Computed values

Sn2BiSbSe5 in Cm by PET-OMAD-S+D3(BJ) (machine-learned potential) → unit cell volume 476.1 Å³, number of formula units Z 2
rock-salt ScP in Fm-3m by BLYP → unit cell volume (Z = 4) 157.2 Å³, volume per atom 19.65 Å³
Re2C in P63/mmc by BEEF-vdW → cell volume 70.08 Å³, number of atoms in the cell 6
Cu2GaAlS4 in I-4 by DFT-LDA → unit-cell volume 287.3 Å³, number of formula units Z 2